Calculated properties

With DFT-PBEsol, we obtain for PtPdGe2 (Pmn2_1, orthorhombic) a unit cell volume of 128.1 Å³ and a number of formula units Z of 2.

Calculations on GeSiO3 (Amm2) with DFT-PBEsol yield a conventional cell volume (Z = 2) of 115.1 Å³ and a volume per atom of 11.51 Å³.

With r²SCAN+U, we obtain for Li8Mn3Ti4O15 (Cm) a unit cell volume (Z = 2) of 576.6 Å³.

Calculations on BaLaFeHfO6 (I-4, tetragonal) with MACE-MPA-0 (machine-learned potential) (remark: not the ground state) yield a volume of the conventional unit cell (20 atoms) of 272.8 Å³ and a volume per atom of 13.64 Å³.

Calculations on BaSrZr2O6 (P4/mmm, tetragonal) with PET-MAD-S 1.6 (machine-learned potential) yield a volume of the unit cell of 145.4 Å³ and a number of formula units Z of 1.

Calculations on Y2NiAu (Amm2, orthorhombic) with DFT-r2SCAN yield a unit cell volume of 176.6 Å³ and a number of formula units Z of 2.

Calculations on LiCuF2 (P6_3/mmc, hexagonal) with DFT-PBEsol yield a unit cell volume (8 atoms) of 73.80 Å³ and a volume per atom of 9.225 Å³.

With DFT-r2SCAN, we obtain for Zr2MoTc (Fm-3m) a unit cell volume (Z = 4) of 288.3 Å³.

Calculations on PtAg3 (R-3m, rhombohedral) with EAM (force field) yield a cell volume (hexagonal axes, Z = 3) of 193.1 Å³.

Calculations on GaAl4N2P3 (R3m, rhombohedral) with DFT-r2SCAN yield a volume of the conventional unit cell (hexagonal axes, 30 atoms) of 489.4 Å³.

Calculations on quaternary Heusler CrFeCoGe with r²SCAN+rVV10 yield a cell volume V of 180.9 Å³, a number of formula units Z of 4 and a volume per atom of 11.31 Å³.

With r²SCAN+rVV10, we obtain for Mg3NTe2 (R-3m, rhombohedral) a cell volume V (hexagonal axes) of 2608 Å³ and a number of formula units Z of 18.

With DFT-r2SCAN, we obtain for NaInO2 (R-3m) a conventional cell volume (hexagonal axes, 12 atoms) of 148.4 Å³ and a volume per atom of 12.37 Å³.

Calculations on BaMg2S3 (Immm, orthorhombic) with r²SCAN+rVV10 yield a unit cell volume (Z = 2) of 274.6 Å³.

With DFT-r2SCAN, we obtain for AgNiF4 (P2_1/c, monoclinic) a unit cell volume (Z = 2) of 142.8 Å³ and a volume per atom of 11.90 Å³.

Calculations on Cu3PtAl12 (Im-3m) with PET-OMat-S (machine-learned potential) yield a unit cell volume of 480.9 Å³ and a number of formula units Z of 2.

Calculations on černýite (Cu2CdSnS4) with DFT-PBEsol yield a cell volume (16 atoms) of 332.1 Å³ and a volume per atom of 20.76 Å³.

Calculations on Ca2CdZn2Te5 (I-4m2, tetragonal) with r²SCAN+D4 yield a unit cell volume (20 atoms) of 702.9 Å³.

With MACE-MPA-0 (machine-learned potential), we obtain for SiO2 (I4_1/amd, tetragonal) a cell volume of 107.2 Å³ and a number of formula units Z of 4.

With r²SCAN+rVV10, we obtain for YGaI (R-3m, rhombohedral) a volume of the conventional unit cell (hexagonal axes, 18 atoms) of 518.6 Å³ and a volume per atom of 28.81 Å³.

Calculations on Pa2Pt5In4 (R3m, rhombohedral) with DFT-r2SCAN yield a conventional cell volume (hexagonal axes, Z = 3) of 690.7 Å³.

Calculations on Ti2V3Rh (R-3m, rhombohedral) with SevenNet-0 (machine-learned potential) yield a volume of the unit cell (hexagonal axes, 18 atoms) of 271.4 Å³ and a volume per atom of 15.08 Å³.

With DFT-PBEsol, we obtain for Pt5PdGe2Si (Amm2, orthorhombic) a unit-cell volume of 267.4 Å³ and a number of formula units Z of 2.

With DFT-r2SCAN, we obtain for UMn5P3 (Pnma, orthorhombic) a unit cell volume (36 atoms) of 505.1 Å³.